crystal  symmetry  case  theory  remark  enthalpy of formation [eV per atom]
In6N3PAs2  P3m1  -  r2SCAN  -  -0.03
C<sub>24</sub>H<sub>36</sub>N<sub>2</sub>O<sub>6</sub>  P-1  -  r²SCAN+rVV10  -  -0.30
CaZnBi<sub>2</sub>  P4/nmm  -  r²SCAN+rVV10  -  -0.47
Mg<sub>3</sub>Hg<sub>2</sub>Be<sub>5</sub>F<sub>20</sub>  I4<sub>1</sub>/amd  -  r2SCAN  -  -3.16
Ag<sub>3</sub>TaSeTe<sub>3</sub>  R3m  -  PET-OMat-S (machine-learned potential)  -  -0.18
TiAuIn  F-43m  -  RPA@r²SCAN  -  -0.30
La<sub>3</sub>RhPd<sub>2</sub>  Cmmm  -  r2SCAN  -  -0.75
Zn<sub>4</sub>HfSn<sub>3</sub>O<sub>12</sub>  P-1  -  PBEsol  -  -1.87
K<sub>2</sub>BiAlTe<sub>4</sub>  I-42m  -  r²SCAN+rVV10  -  -0.78
Pd15CuZn4  P4/mmm  -  r2SCAN  -  -0.27
NaLiTiCrSe<sub>4</sub>  P2/m  1/1 SL  PBEsol  doubtful: it includes the strain energy of another functional's geometry  -1.03
ZrV<sub>2</sub>Te<sub>4</sub>  C2/m  -  PBEsol  -  -0.51